Computed values

compound	space group	theory	isochoric heat capacity (50 K) [J/(mol K)]	isochoric heat capacity (100 K) [J/(mol K)]	isochoric heat capacity (200 K) [J/(mol K)]	isochoric heat capacity (298 K) [J/(mol K)]	isochoric heat capacity (600 K) [J/(mol K)]	isochoric heat capacity (1000 K) [J/(mol K)]
Ga5P3Te2S	Pmm2	r2SCAN	74	150	223	249	267	272
CdAl4Sb4S	R3m	r2SCAN+rVV10	79	141	205	227	243	247
Gadox (GOS) (Gd2O2S)	-	r2SCAN	21.0	54.0	91.5	107.0	120.0	123.0
PdPt2F9	C2	r2SCAN	65	136	215	251	286	294